Computed values

r2SCAN+rVV10 run on Fr2AgInBr6 (Fm-3m) finished: nearest neighbours (In–Br) = 2.69 Å, nearest neighbours (Ag–Br) = 2.81 Å, nearest neighbours (Fr–Br) = 3.89 Å
r2SCAN meta-GGA run on La2ScAlO6 (P21/c) finished: volume = 12.1 Å³ per atom
r2SCAN+rVV10 run on Tl2S5 (P212121) finished: density = 5.25 g/cm³, energy above competing phases = -12 meV/atom, cohesive energy = 3.07 eV/atom [expt.: density 5.19 g/cm³ (orthorhombic)]
Boltzmann equation in r2SCAN+U run on BeCr2O4 (Pnma) (remark: without scattering by spins) finished: ratio of the best direction's lattice thermal conductivity to the worst's at 300 K by the Boltzmann equation in r2SCAN+U = 1.31, lattice thermal conductivity in its worst direction at 300 K by the Boltzmann equation in r2SCAN+U = 40.55 W/(m K), mean lattice thermal conductivity in r2SCAN+U at 300 K = 47.72 W/(m K)
r2SCAN shifted to the HSE06 gap run on NaGa(SeO4)2 (C2/m) finished: refractive index at long wavelengths = 1.72, electronic permittivity = 2.97, refractive index at 589 nm = 1.75, birefringence at long wavelengths = 0.043, birefringence at 589 nm = 0.044, Abbe number = 48
r2SCAN+rVV10 run on trigonal WSeS (#164), at T = 300 K finished: lattice thermal conductivity = 73 W/(m K), isotopically pure lattice thermal conductivity = 91 W/(m K), lattice thermal conductivity in 100 nm grains = 22 W/(m K), lattice thermal diffusivity = 39 mm²/s, isochoric heat capacity = 1.90 MJ/(m³ K), heat capacity weighted anharmonic linewidth percent of frequency = 0.17
r2SCAN meta-GGA run on Fe7Co2 (P-3m1) finished: shear modulus = 99.6 GPa, Young's modulus = 255 GPa, Poisson ratio = 0.28, density = 8.19 g/cm³, hydrostatic bulk modulus = 195 GPa, universal anisotropy index = 0.46
r2SCAN meta-GGA run on Pd8InTe2 (C2/m) finished: electrons per atom (filled shells, Te 5s) = 1.7, band centre from the Fermi level (filled shells, Te 5s) = -12.42 eV, electrons per atom (filled shells, Te 5p) = 3.9, band centre from the Fermi level (filled shells, Te 5p) = -4.78 eV
r2SCAN meta-GGA run on Ca3Fe2N4 (Imm2) finished: nearest neighbours (Fe–N) = 1.72 Å, nearest neighbours (Ca–N) = 2.40 Å
DFT (PBEsol) run on hexagonal Ba3ZrRu2O9 (#194), molybdenum-on-ruthenium substitution, 1 of 4 replaced finished: density of states within about 0.4 eV of the Fermi level = 0.370 states/eV per atom, spin polarisation near the Fermi level = -9.27 %, net spin moment of the cell = 0.556 μB, largest spin moment on one atom = 0.392 μB
r2SCAN+rVV10 run on rhombohedral Mn3VTe8 (#166) finished: net magnetic moment = 0.90 μB per atom
r2SCAN+SOC run on CuAuAgIn (P42/mmc) finished: density of states within about 0.2 eV of the Fermi level = 0.277 states/eV per atom
r2SCAN meta-GGA run on tetragonal MgRu2P2 (#139) finished: formation energy = -0.72 eV per atom
HISS run on monoclinic Pt4Cu (#12), cadmium-on-copper substitution, 1 of 6 replaced (remark: doubtful: the average over energy may be far from the value at the Fermi level itself, and can even change the other way) finished: density of states within about 0.4 eV of the Fermi level = 0.510 states/eV per atom
r2SCAN meta-GGA run on tetragonal Zr5Cu4Zn (#123) finished: shear modulus = 38.3 GPa, Young's modulus = 104 GPa, Poisson ratio = 0.36, density = 7.34 g/cm³, hydrostatic bulk modulus = 120 GPa, universal anisotropy index = 0.46
r2SCAN meta-GGA run on Na2Ti3O7 (P21/m) finished: highest polar longitudinal frequency = 955 cm-1